Computed values

Q: What does r2SCAN+rVV10 give for bismuth indium selenide (BiInSe2) [P4/mmm, tetragonal]?
A: The cell volume V is 107.5 Å³ and the number of formula units Z is 1.

Task: estimate the r2SCAN result for cesium strontium chloride (CsSrCl3) [P213, cubic].
Answer: cell volume V 768.0 Å³ and number of atoms in the cell 20

Task: estimate the PBEsol result for the Ti-Pb compound Ti3Pb [I4/mmm, tetragonal].
Answer: cell volume V 143.8 Å³ and number of atoms in the cell 8

Q: What does r2SCAN+rVV10 give for Sr3(OH)2F4 [I4/mmm, tetragonal]?
A: The cell volume V (22 atoms) is 282.7 Å³.

Q: What does PET-OMat-S+D3(BJ) (machine-learned potential) give for Cd3S2Se [C2, monoclinic]?
A: The cell volume V (Z = 2) is 272.2 Å³ and the volume per atom is 22.68 Å³.

Q: What does r2SCAN give for hafnium vanadium carbide (Hf2V2C3) [R-3m, rhombohedral]?
A: The cell volume V (hexagonal axes) is 250.3 Å³ and the number of formula units Z is 3.

Task: estimate the PBE result for Pb10S8TeSe [P-1].
Answer: cell volume V 564.2 Å³ and number of formula units Z 1

Q: What does HSE06 give for Cu2CdGeS3Te [Cm, monoclinic]?
A: The cell volume V (16 atoms) is 353.4 Å³ and the volume per atom is 22.09 Å³.

Task: estimate the GFN1-xTB (tight binding) result for B1 SiC.
Answer: cell volume V 73.89 Å³, number of atoms in the cell 8 and volume per atom 9.236 Å³

Task: estimate the PET-MAD-S 1.6 (machine-learned potential) result for hexagonal Y2O3 [P-3m1, trigonal].
Answer: cell volume V (5 atoms) 67.94 Å³

Task: estimate the r2SCAN result for Sc2MnFeGe2C [Cm].
Answer: cell volume V (14 atoms) 208.7 Å³ and volume per atom 14.91 Å³

Q: What does PBE give for half-Heusler TiFeSb?
A: The cell volume V (12 atoms) is 212.0 Å³.

Task: estimate the r2SCAN result for uranium technetium silicide (U2Tc3Si5) [P4/mnc, tetragonal].
Answer: cell volume V (Z = 4) 658.4 Å³

Q: What does vdW-DF-cx give for CaYCo2Ga [Imm2]?
A: The cell volume V is 179.3 Å³ and the number of atoms in the cell is 10.

Q: What does PBEsol give for YSbSe3 [Cc, monoclinic]?
A: The cell volume V is 506.5 Å³, the number of formula units Z is 4 and the volume per atom is 25.33 Å³.

Task: estimate the r2SCAN+rVV10 result for PbI2Cl2 [C2/c, monoclinic].
Answer: cell volume V (Z = 4) 743.2 Å³ and volume per atom 37.16 Å³

Task: estimate the r2SCAN result for Sn3W(PO4)6 [R3].
Answer: cell volume V (hexagonal axes) 1406 Å³ and number of atoms in the cell 102

Task: estimate the r2SCAN+rVV10 result for silver copper rhenium chloride (AgCuReCl6) [R3, rhombohedral].
Answer: cell volume V (hexagonal axes, Z = 3) 598.6 Å³ and volume per atom 22.17 Å³

Q: What does SevenNet-l3i5 (machine-learned potential) give for magnesium lead sulfide (MgPb3S4) [C2/m, monoclinic]?
A: The cell volume V is 398.9 Å³ and the number of atoms in the cell is 16.

Q: What does PET-OMat-S (machine-learned potential) give for Al4PN3 [P-43m, cubic]?
A: The cell volume V is 102.8 Å³, the number of atoms in the cell is 8 and the volume per atom is 12.85 Å³.

Task: estimate the PBEsol result for Lu2AgP2O [C2/m, monoclinic].
Answer: cell volume V 409.5 Å³, number of atoms in the cell 24 and volume per atom 17.06 Å³

Task: estimate the r2SCAN+rVV10 result for Ni2Pd3Te5Se5 [Pca21, orthorhombic].
Answer: cell volume V (60 atoms) 1262 Å³

Q: What does vdW-DF2 give for Fe2CoPd [I4/mmm]?
A: The cell volume V is 108.7 Å³ and the number of formula units Z is 2.

Q: What does r2SCAN give for the Sc-Pd-Ga compound Sc3PdGa5 [P-62m, hexagonal]?
A: The cell volume V is 156.2 Å³, the number of atoms in the cell is 9 and the volume per atom is 17.35 Å³.

Q: What does PET-OMAD-S+D3(BJ) (machine-learned potential) give for SbSeBr [P3m1, trigonal]?
A: The cell volume V (Z = 1) is 82.09 Å³.

Q: What does r2SCAN give for lithium platinum chloride (Li2PtCl6) [Fm-3m, cubic]?
A: The cell volume V is 855.8 Å³ and the number of atoms in the cell is 36.

Task: estimate the HSE06+D3 result for hafnium zirconium titanium sulfide (Hf2ZrTiS8) [Pm, monoclinic].
Answer: cell volume V (12 atoms) 264.5 Å³

Task: estimate the SCAN result for hcp Ho.
Answer: cell volume V (2 atoms) 60.92 Å³

Q: What does HSEsol give for the Au-Ga-Al compound Au2GaAl2 [Cmc21, orthorhombic]?
A: The cell volume V is 345.8 Å³ and the number of atoms in the cell is 20.

Q: What does PET-MAD-S 1.6 (machine-learned potential) give for the W-Ti-Ru compound WTiRu6 [P-6m2, hexagonal]?
A: The cell volume V is 112.1 Å³, the number of formula units Z is 1 and the volume per atom is 14.01 Å³.

Q: What does r2SCAN+rVV10 give for LiSbS2 [Pna21, orthorhombic]?
A: The cell volume V (Z = 4) is 328.3 Å³.

Q: What does r2SCAN+rVV10 give for LuCrSe3 [R3c]?
A: The cell volume V (hexagonal axes, 30 atoms) is 692.4 Å³ and the volume per atom is 23.08 Å³.